Computed values

We ran perturbation theory (r2SCAN) on CdSiSb2 (space group I-42d) (temperature: 600, bands: hse06, carriers: electrons, doping: 19) and found that its ε∞ (AMSET input) is 14.8.